Computed values

Formula; Symmetry; Case; Method; Bulk modulus [GPa]
Ag₉Ga₂Sn; P4/mmm, No. 123; -; r2SCAN meta-GGA; 94
Sc5BiSe4; Immm; -; r2SCAN meta-GGA; 81
O₁₀Sn₃Ti₂; Cmm2, No. 35; -; r²SCAN+rVV10; 223
AuInNi₂Sb; P3m1, No. 156; -; PET-OMat-S (machine-learned potential); 110
La3In2Ga; P-3m1; -; MACE-MPA-0 (machine-learned potential); 48
AlGaSSeTe; Cc, No. 9; superlattice, 1/1 stacking; PET-OMAD-S (machine-learned potential); 23
Ni₅Pt₃; P4/mmm, No. 123; -; r2SCAN meta-GGA; 228
Ba₂Mg; I4/mmm, No. 139; -; r2SCAN meta-GGA; 12